CaLaPdSi₃ (Fmmm, orthorhombic) by DFT-r2SCAN => elastic constant C44 36.0 GPa, elastic constant C55 69.4 GPa, elastic constant C66 50.3 GPa
HfO2 (Pbca) by DFT-r2SCAN => elastic constant C11 412 GPa, elastic constant C12 195 GPa, elastic constant C13 172 GPa, elastic constant C22 320 GPa, elastic constant C23 102 GPa, elastic constant C33 394 GPa
KNOF2 (Pnma) by DFT-r2SCAN => elastic constant C44 9.7 GPa, elastic constant C55 7.1 GPa, elastic constant C66 12.9 GPa
Sn₂Si₂O₇ (P-1, triclinic) by DFT-r2SCAN => elastic constant C45 -5.3 GPa, elastic constant C46 -5.1 GPa, elastic constant C56 -0.1 GPa
CuAgAuIn (F-43m, cubic) by DFT-r2SCAN (remark: elastically unstable) => elastic constant C11 110 GPa, elastic constant C12 118 GPa, elastic constant C44 46.0 GPa
Mg₂CoGa (P6₃/mmc, hexagonal) by DFT-r2SCAN => elastic constant C11 136 GPa, elastic constant C12 65.8 GPa, elastic constant C13 40.3 GPa, elastic constant C33 87.6 GPa, elastic constant C44 51.2 GPa
Sr₃Pd₇Cu₂ (R-3m, rhombohedral) by DFT-r2SCAN => elastic constant C11 154 GPa, elastic constant C12 76.7 GPa, elastic constant C13 68.4 GPa, elastic constant C33 165 GPa, elastic constant C44 35.5 GPa, elastic constant C14 9.3 GPa
Pd₄Pt₂Sn (C2/m, monoclinic) by DFT-r2SCAN => elastic constant C44 64.4 GPa, elastic constant C55 44.7 GPa, elastic constant C66 83.4 GPa, elastic constant C15 -25.5 GPa, elastic constant C25 5.9 GPa, elastic constant C35 22.4 GPa
Bi₃SbO₇ (P-1, triclinic) by DFT-r2SCAN => elastic constant C44 50.9 GPa, elastic constant C55 62.4 GPa, elastic constant C66 39.1 GPa, elastic constant C14 5.5 GPa, elastic constant C15 0.4 GPa, elastic constant C16 -14.3 GPa
Sc₅Te₆ (C2/m, monoclinic) by r2SCAN+rVV10 => elastic constant C44 47.0 GPa, elastic constant C55 48.8 GPa, elastic constant C66 37.3 GPa, elastic constant C15 -16.9 GPa, elastic constant C25 15.6 GPa, elastic constant C35 -0.6 GPa
CaAu₆Ga₄ (P-6, hexagonal) by DFT-r2SCAN (remark: elastically unstable) => elastic constant C11 125 GPa, elastic constant C12 91.5 GPa, elastic constant C13 58.2 GPa, elastic constant C33 117 GPa, elastic constant C44 -7.7 GPa
BaAg₂SiSeS₃ (P1, triclinic) by DFT-r2SCAN => elastic constant C24 -6.4 GPa, elastic constant C25 6.5 GPa, elastic constant C26 -7.1 GPa, elastic constant C34 -7.9 GPa, elastic constant C35 10.0 GPa, elastic constant C36 -1.5 GPa
InV(BF₄)F₂ (P1, triclinic) by r2SCAN+U+rVV10 => elastic constant C44 6.6 GPa, elastic constant C55 9.7 GPa, elastic constant C66 19.4 GPa, elastic constant C14 3.4 GPa, elastic constant C15 -0.3 GPa, elastic constant C16 10.5 GPa
BiInS₂ (P3m1, trigonal) by r2SCAN+rVV10 (remark: elastically unstable) => elastic constant C11 96.0 GPa, elastic constant C12 38.3 GPa, elastic constant C13 12.4 GPa, elastic constant C33 102 GPa, elastic constant C44 -6.9 GPa, elastic constant C14 0.8 GPa
Ba₂SrY₂Cu₂PtO₁₀ (C2/m, monoclinic) by DFT-r2SCAN => elastic constant C44 42.8 GPa, elastic constant C55 62.2 GPa, elastic constant C66 41.2 GPa, elastic constant C15 -29.2 GPa, elastic constant C25 4.1 GPa, elastic constant C35 0.4 GPa
In3MoO7 (P21) by r2SCAN+U => elastic constant C44 78.6 GPa, elastic constant C55 75.6 GPa, elastic constant C66 69.2 GPa, elastic constant C15 -15.1 GPa, elastic constant C25 16.6 GPa, elastic constant C35 -1.7 GPa
LaCu₂AlSi (P4/nmm, tetragonal) by DFT-r2SCAN => elastic constant C11 195 GPa, elastic constant C12 41.7 GPa, elastic constant C13 74.9 GPa, elastic constant C33 148 GPa, elastic constant C44 78.7 GPa, elastic constant C66 57.1 GPa
C14 Laves phase TiFe₂ by DFT-r2SCAN => elastic constant C11 278 GPa, elastic constant C12 87.4 GPa, elastic constant C13 74.8 GPa, elastic constant C33 286 GPa, elastic constant C44 71.3 GPa
BaAl₂TiO₆ (C2/c, monoclinic) by DFT-r2SCAN => elastic constant C11 206 GPa, elastic constant C12 81.2 GPa, elastic constant C13 74.0 GPa, elastic constant C22 164 GPa, elastic constant C23 99.5 GPa, elastic constant C33 204 GPa
Ca2Fe2CP2 (C2/m) by DFT-r2SCAN => elastic constant C46 2.4 GPa
In₂F₃ (P-1, triclinic) by DFT-r2SCAN => elastic constant C24 6.8 GPa, elastic constant C25 2.3 GPa, elastic constant C26 9.7 GPa, elastic constant C34 -1.1 GPa, elastic constant C35 5.3 GPa, elastic constant C36 11.5 GPa
Dy2Te4O11 (C2/c) by DFT-r2SCAN => elastic constant C44 42.1 GPa, elastic constant C55 51.7 GPa, elastic constant C66 52.9 GPa, elastic constant C15 -18.7 GPa, elastic constant C25 -10.3 GPa, elastic constant C35 -23.7 GPa
pyrochlore Sm₂Ti₂O₇ by DFT-r2SCAN => elastic constant C11 346 GPa, elastic constant C12 131 GPa, elastic constant C44 107 GPa
C₃H₄BN₂Cl₃ (P-1, triclinic) by r2SCAN+rVV10 => elastic constant C24 1.2 GPa, elastic constant C25 0.8 GPa, elastic constant C26 -4.6 GPa, elastic constant C34 -0.9 GPa, elastic constant C35 -1.1 GPa, elastic constant C36 1.7 GPa
CrP₃O₉ (P2₁/c, monoclinic) by r2SCAN+U => elastic constant C11 156 GPa, elastic constant C12 21.3 GPa, elastic constant C13 25.8 GPa, elastic constant C22 98.2 GPa, elastic constant C23 19.6 GPa, elastic constant C33 122 GPa
MoN2F4 (P-1) by r2SCAN+U+rVV10 => elastic constant C24 0.0 GPa, elastic constant C25 -1.0 GPa, elastic constant C26 1.4 GPa, elastic constant C34 -0.8 GPa, elastic constant C35 0.3 GPa, elastic constant C36 -1.2 GPa
Zr₃SnN (Cmcm, orthorhombic) by DFT-r2SCAN => elastic constant C44 73.6 GPa, elastic constant C55 99.0 GPa, elastic constant C66 111 GPa
YTaO4 (P21/c) by DFT-r2SCAN => elastic constant C44 138 GPa, elastic constant C55 102 GPa, elastic constant C66 153 GPa, elastic constant C15 42.2 GPa, elastic constant C25 -22.6 GPa, elastic constant C35 41.7 GPa
ordered Sr₀.₈₇₅Ca₀.₁₂₅ (Fm-3m, cubic) by DFT-r2SCAN => elastic constant C11 14.4 GPa, elastic constant C12 11.2 GPa, elastic constant C44 13.9 GPa
YRuGe₂ (P2₁/m, monoclinic) by DFT-r2SCAN => elastic constant C46 -3.1 GPa
C₇H₅N₃O₂ (P-1, triclinic) by r2SCAN+rVV10 => elastic constant C11 17.7 GPa, elastic constant C12 9.5 GPa, elastic constant C13 9.8 GPa, elastic constant C22 16.2 GPa, elastic constant C23 18.4 GPa, elastic constant C33 53.5 GPa
Pd₂Pt₄Cu (C2/m, monoclinic) by DFT-r2SCAN => elastic constant C11 314 GPa, elastic constant C12 210 GPa, elastic constant C13 170 GPa, elastic constant C22 289 GPa, elastic constant C23 195 GPa, elastic constant C33 321 GPa